DFT results

r²SCAN+rVV10 and r²SCAN predicts that ordered Mg$_{0.5}$Hg$_{0.5}$Te (space group R3m, #160) (remark: signs depend on the cell's orientation) has a piezo coefficient d15 of -2.6 pC/N, a piezo coefficient d22 of 4.1 pC/N, a piezo coefficient d31 of 2.5 pC/N and a piezo coefficient d33 of -5.5 pC/N. r²SCAN predicts that NaSiBO$_{4}$ (space group P6$_{3}$, #173) (remark: signs depend on the cell's orientation) has a piezo coefficient d14 of 1.2 pC/N, a piezo coefficient d15 of 1.2 pC/N, a piezo coefficient d31 of 0.6 pC/N and a piezo coefficient d33 of -3.0 pC/N. r²SCAN gives ordered Ga$_{0.25}$Al$_{0.75}$N (space group Pm, #6) (remark: signs depend on the cell's orientation) a piezo coefficient d11 of 4.0 pC/N, a piezo coefficient d12 of -1.8 pC/N, a piezo coefficient d13 of -1.8 pC/N, a piezo coefficient d15 of 0.0 pC/N, a piezo coefficient d24 of -0.1 pC/N and a piezo coefficient d26 of -2.8 pC/N. PBEsol+U gives EuHgSnS$_{4}$ (space group Ama2, #40) (remark: signs depend on the cell's orientation) a piezo coefficient d15 of -3.1 pC/N, a piezo coefficient d24 of -9.5 pC/N, a piezo coefficient d31 of 2.6 pC/N, a piezo coefficient d32 of -7.8 pC/N and a piezo coefficient d33 of 0.5 pC/N. r²SCAN+U and HSE06 gives MnInGaF$_{6}$ (space group P312, #149) (remark: signs depend on the cell's orientation) a piezo coefficient d14 of 11.3 pC/N and a piezo coefficient d22 of -14.5 pC/N. r²SCAN predicts that samarium calcium oxyborate (space group Cm, #8) (remark: signs depend on the cell's orientation) has a piezo coefficient d11 of 2.3 pC/N, a piezo coefficient d12 of 3.2 pC/N, a piezo coefficient d13 of -3.7 pC/N, a piezo coefficient d15 of 6.7 pC/N, a piezo coefficient d24 of 16.7 pC/N and a piezo coefficient d26 of 18.0 pC/N. r²SCAN+rVV10 and PBEsol+U predicts that Ag$_{2}$MnGeSe$_{4}$ (space group Pmn2$_{1}$, #31) (remark: signs depend on the cell's orientation) has a piezo coefficient d15 of 5.2 pC/N, a piezo coefficient d24 of 12.7 pC/N, a piezo coefficient d31 of 2.9 pC/N, a piezo coefficient d32 of 4.3 pC/N and a piezo coefficient d33 of -6.8 pC/N. r²SCAN predicts that Bi2ZnPdO6 (space group R3) (remark: signs depend on the cell's orientation) has a piezo coefficient d11 of -13.8 pC/N, a piezo coefficient d14 of -6.6 pC/N, a piezo coefficient d15 of 83.5 pC/N, a piezo coefficient d22 of 37.9 pC/N, a piezo coefficient d31 of 1.9 pC/N and a piezo coefficient d33 of 16.9 pC/N. r²SCAN gives Zr$_{2}$RuPdBi$_{2}$ (space group I-42d, #122) (remark: signs depend on the cell's orientation) a piezo coefficient d14 of 11.8 pC/N and a piezo coefficient d36 of 16.8 pC/N. r²SCAN predicts that Lu$_{15}$YO$_{24}$ (space group C2, #5) (remark: signs depend on the cell's orientation) has a piezo coefficient d34 of 0.0 pC/N and a piezo coefficient d36 of -0.1 pC/N. r²SCAN+U and HSE06 predicts that Mg$_{2}$MnTaO$_{6}$ (space group P1, #1) (remark: signs depend on the cell's orientation) has a piezo coefficient d21 of -0.9 pC/N, a piezo coefficient d22 of 0.6 pC/N, a piezo coefficient d23 of 0.1 pC/N, a piezo coefficient d24 of -7.4 pC/N, a piezo coefficient d25 of -2.4 pC/N and a piezo coefficient d26 of 0.9 pC/N. r²SCAN gives silver lanthanum molybdate (space group I-4, #82) (remark: signs depend on the cell's orientation) a piezo coefficient d14 of -4.4 pC/N, a piezo coefficient d15 of -9.6 pC/N, a piezo coefficient d31 of -2.7 pC/N and a piezo coefficient d36 of 6.7 pC/N. r²SCAN gives Na4Ga3Ge3O12I (space group P-43n) (remark: signs depend on the cell's orientation) a piezo coefficient d14 of 8.9 pC/N. r²SCAN+rVV10 and r²SCAN gives ordered ZnSnSb$_{1.5}$P$_{0.5}$ (space group C2, #5) (remark: signs depend on the cell's orientation) a piezo coefficient d14 of -1.2 pC/N, a piezo coefficient d16 of 2.4 pC/N, a piezo coefficient d21 of 1.1 pC/N, a piezo coefficient d22 of 0.1 pC/N, a piezo coefficient d23 of -0.1 pC/N and a piezo coefficient d25 of -2.4 pC/N. r²SCAN gives Na$_{3}$Ca$_{3}$GaP$_{4}$ (space group P6$_{3}$mc, #186) (remark: signs depend on the cell's orientation) a piezo coefficient d15 of 2.3 pC/N, a piezo coefficient d31 of 4.3 pC/N and a piezo coefficient d33 of -8.9 pC/N. r²SCAN and HSE06 gives La3NiAlS7 (space group P63) (remark: signs depend on the cell's orientation) a piezo coefficient d14 of -2.0 pC/N, a piezo coefficient d15 of 1.6 pC/N, a piezo coefficient d31 of 20.4 pC/N and a piezo coefficient d33 of -57.3 pC/N. r²SCAN and HSE06 gives Gd$_{4}$Zr$_{3}$O$_{12}$ (space group P1, #1) (remark: signs depend on the cell's orientation) a piezo coefficient d11 of 0.0 pC/N, a piezo coefficient d12 of -0.4 pC/N, a piezo coefficient d13 of -0.9 pC/N, a piezo coefficient d14 of 0.9 pC/N, a piezo coefficient d15 of 1.1 pC/N and a piezo coefficient d16 of 1.1 pC/N. r²SCAN predicts that RbBi(SCN)$_{4}$ (space group P2$_{1}$2$_{1}$2, #18) (remark: signs depend on the cell's orientation) has a piezo coefficient d14 of -15.4 pC/N, a piezo coefficient d25 of -13.1 pC/N and a piezo coefficient d36 of -3.4 pC/N. r²SCAN gives monocalcium aluminate (space group P2$_{1}$, #4) (remark: signs depend on the cell's orientation) a piezo coefficient d34 of 0.8 pC/N and a piezo coefficient d36 of -2.6 pC/N. r²SCAN gives ZnGa$_{2}$Se$_{2}$S$_{2}$ (space group P1, #1) (remark: signs depend on the cell's orientation) a piezo coefficient d11 of 0.7 pC/N, a piezo coefficient d12 of -0.2 pC/N, a piezo coefficient d13 of -0.1 pC/N, a piezo coefficient d14 of -1.7 pC/N, a piezo coefficient d15 of 0.5 pC/N and a piezo coefficient d16 of -0.2 pC/N. r²SCAN and HSE06 predicts that MgZn$_{2}$IrO$_{6}$ (space group R3, #146) (remark: signs depend on the cell's orientation) has a piezo coefficient d11 of -4.7 pC/N, a piezo coefficient d14 of 0.8 pC/N, a piezo coefficient d15 of 2.0 pC/N, a piezo coefficient d22 of -2.5 pC/N, a piezo coefficient d31 of 2.4 pC/N and a piezo coefficient d33 of -5.3 pC/N. r²SCAN+rVV10 and r²SCAN predicts that Ag$_{2}$WSe$_{4}$ (space group I-42m, #121) (remark: signs depend on the cell's orientation) has a piezo coefficient d14 of -4.4 pC/N and a piezo coefficient d36 of -0.3 pC/N. r²SCAN gives LaP$_{3}$O$_{9}$·3H$_{2}$O (space group P-6, #174) (remark: signs depend on the cell's orientation) a piezo coefficient d11 of -2.7 pC/N and a piezo coefficient d22 of 2.0 pC/N. r²SCAN predicts that Cu$_{3}$VSe$_{2}$S$_{2}$ (space group Cmm2, #35) (remark: signs depend on the cell's orientation) has a piezo coefficient d15 of 4.9 pC/N, a piezo coefficient d24 of -6.6 pC/N, a piezo coefficient d31 of 1.9 pC/N, a piezo coefficient d32 of -2.7 pC/N and a piezo coefficient d33 of 0.4 pC/N. r²SCAN predicts that Sr$_{2}$MgHfS$_{5}$ (space group Cmc2$_{1}$, #36) (remark: signs depend on the cell's orientation) has a piezo coefficient d15 of 13.4 pC/N, a piezo coefficient d24 of 5.1 pC/N, a piezo coefficient d31 of -2.4 pC/N, a piezo coefficient d32 of 0.2 pC/N and a piezo coefficient d33 of 16.5 pC/N. r²SCAN+U and HSE06 predicts that Ca(VO)2(PO4)2 (space group Fdd2) (remark: signs depend on the cell's orientation) has a piezo coefficient d15 of -5.7 pC/N, a piezo coefficient d24 of -1.0 pC/N, a piezo coefficient d31 of -5.1 pC/N, a piezo coefficient d32 of 1.5 pC/N and a piezo coefficient d33 of 0.5 pC/N. r²SCAN+U and HSE06 gives Bi$_{6}$FeNb$_{3}$O$_{18}$ (space group P1, #1) (remark: signs depend on the cell's orientation) a piezo coefficient d31 of -0.5 pC/N, a piezo coefficient d32 of -0.4 pC/N, a piezo coefficient d33 of 12.4 pC/N, a piezo coefficient d34 of -0.2 pC/N, a piezo coefficient d35 of 2.3 pC/N and a piezo coefficient d36 of -4.0 pC/N. r²SCAN gives Mg$_{2}$VN$_{3}$ (space group Cmc2$_{1}$, #36) (remark: signs depend on the cell's orientation) a piezo coefficient d15 of 2.2 pC/N, a piezo coefficient d24 of 1.6 pC/N, a piezo coefficient d31 of 10.9 pC/N, a piezo coefficient d32 of 13.8 pC/N and a piezo coefficient d33 of -33.2 pC/N. r²SCAN+U+rVV10 and HSE06 predicts that CoMnS$_{2}$ (space group P-4m2, #115) (remark: signs depend on the cell's orientation) has a piezo coefficient d15 of 10.4 pC/N and a piezo coefficient d31 of 31.0 pC/N. r²SCAN gives BiWSbO$_{6}$ (space group C2, #5) (remark: signs depend on the cell's orientation) a piezo coefficient d34 of -126 pC/N and a piezo coefficient d36 of -10.9 pC/N. r²SCAN predicts that AlAs$_{3}$O$_{9}$ (space group Cc, #9) (remark: signs depend on the cell's orientation) has a piezo coefficient d31 of 0.7 pC/N, a piezo coefficient d32 of -1.6 pC/N, a piezo coefficient d33 of 0.8 pC/N and a piezo coefficient d35 of 1.7 pC/N.